Formula  Space group  Case  Functional  Result
Pd<sub>3</sub>Ag<sub>2</sub>Au  P2<sub>1</sub>/m, no. 11  -  DFT (r2SCAN)  E<sub>form</sub> -0.1 eV/atom
CdI2-type silicon(IV) sulfide  -  -  HSE06+D3  net magnetic moment μ 0.0 Bohr magnetons per atom
BiZnVO<sub>5</sub>  P2<sub>1</sub>/c, no. 14  -  hybrid DFT (HSE06)  calculated lowest direct bandgap 4.31 eV; calculated E<sub>g</sub>^SOC 4.10 eV; calculated direct gap E<sub>g</sub>,dir with spin-orbit coupling included 4.16 eV
ScSb<sub>3</sub>Se<sub>4</sub>TeS  Pm, no. 6  -  rev-vdW-DF2  E<sub>form</sub> -0.6 eV/atom
Sc<sub>3</sub>Ni<sub>2</sub>RhSn<sub>3</sub>  P-62m, no. 189  (10-10) face, outermost layer ScRhSn, subsurface Sn  DFT (r2SCAN)  work function φ 4.3 eV
BaHg(SeO<sub>3</sub>)<sub>2</sub>  R-3, no. 148  -  DFT (r2SCAN)  E<sub>form</sub> -1.3 eV/atom
Ag<sub>3</sub>PSe<sub>4</sub>  Pmn2<sub>1</sub>, no. 31  -  PET-MAD-S 1.6 (machine-learned potential)  average volume per atom 24 A^3/atom
BiBrTe/BiTeBr bilayer  -  -  r2SCAN+rVV10  interface binding energy 10.10 meV/Å^2; van der Waals gap 3.584 Å; interface dipole barrier -0.032 eV